When Ag2ScGaSe2Te2 (C2, #5) is calculated with r2SCAN+D3(BJ)-ATM, the unit cell volume is 458.7 Å³, the number of atoms in the cell is 16 and the volume per atom is 28.67 Å³.
We ran PBEsol on Hg3ZnS3Te (Pm) and found that its volume of the conventional unit cell (8 atoms) is 206.8 Å³.